## LaAsTe (Pnma)
r2SCAN + spin-orbit coupling results
remark: The undoped crystal's own electrons and holes change the coefficient by 10 μV/K or more up to 10¹⁸ per cm³ at 300 K, up to 10¹⁹ at 600 K and up to 10²⁰ at 900 K, and the second set's often at heavier doping and lower temperature too. Those values hang on the gap, and on giving electrons and holes the same relaxation time. r2SCAN usually makes a gap too narrow. HSE06 gives these bands a gap of 0.39 eV
conductivity-to-relaxation-time ratio (undoped, c direction, 300 K): 0.025 ×10¹⁸ per Ω m s
conductivity-to-relaxation-time ratio (undoped, c direction, 600 K): 0.45 ×10¹⁸ per Ω m s
conductivity-to-relaxation-time ratio (undoped, c direction, 900 K): 1.4 ×10¹⁸ per Ω m s

## Ag2HgSnSe2S2 (Fmm2)
r2SCAN + spin-orbit coupling results
remark: The undoped crystal's own electrons and holes change the coefficient by 10 μV/K or more up to 10¹⁹ per cm³ at 300 K, up to 10²⁰ at 600 K and up to 10²⁰ at 900 K, and the second set's often at heavier doping and lower temperature too. Those values, of which some even have their sign reversed, hang on the gap, and on giving electrons and holes the same relaxation time. r2SCAN usually makes a gap too narrow. HSE06 gives these bands a gap of 0.59 eV
conductivity-to-relaxation-time ratio (undoped, c direction, 300 K): 0.23 ×10¹⁸ per Ω m s
conductivity-to-relaxation-time ratio (undoped, c direction, 600 K): 1.0 ×10¹⁸ per Ω m s
conductivity-to-relaxation-time ratio (undoped, c direction, 900 K): 2.3 ×10¹⁸ per Ω m s

## HgZnTe2 (I-42d)
HSE06 + spin-orbit coupling results
undoped electrical conductivity over relaxation time along the a axis at 600 K: 0.0014 ×10¹⁸ per Ω m s
undoped electrical conductivity over relaxation time along the a axis at 900 K: 0.032 ×10¹⁸ per Ω m s
conductivity-to-relaxation-time ratio (undoped, c direction, 600 K): 0.0013 ×10¹⁸ per Ω m s
conductivity-to-relaxation-time ratio (undoped, c direction, 900 K): 0.030 ×10¹⁸ per Ω m s

## SrAuScTe3 (P2_1/m, no. 11)
HSE06 + spin-orbit coupling results
intrinsic σ/τ at 300 K: 1.8e-05 ×10¹⁸ per Ω m s
intrinsic σ/τ at 600 K: 0.013 ×10¹⁸ per Ω m s
intrinsic σ/τ at 900 K: 0.14 ×10¹⁸ per Ω m s